According to r²SCAN, monoclinic Mg₂PdGa intermetallic (P2₁/m) has an unscreened plasma energy of the conduction electrons of 5.79 eV, a smallest principal Drude plasma energy ħω_p of 4.90 eV, a lowest plasmon energy of 13.37 eV, a plasmonic FOM (−Re ε/Im ε) at 633 nm of 0.95, a solar energy absorption of an opaque layer of 26 % and a luminous transmittance T_lum for a 10 nm thin film of 28 %.
At the GGA-PBEsol level, δ-Al₃Ni₂ (uniaxial strain ε = -3% along [112̄0]) shows a lowest zone-centre optic mode frequency (negative when imaginary) of 201.7 cm-1.
At the PET-OMat-S (machine-learned potential) level, trigonal titanium indium gallium nitride (Ti₉In₂GaN₃) (P3̄m1) shows a formation energy of -0.93 eV per atom.
At the r2SCAN+rVV10 with HSE06 band edges level, Pm3̄m K₃AuO (110) deposited on I4̄2d CuGaS₂ (110) shows an Ev(film) - Ev(substrate) of 0.780 eV and an Ec(film) - Ec(substrate) of 0.00364 eV.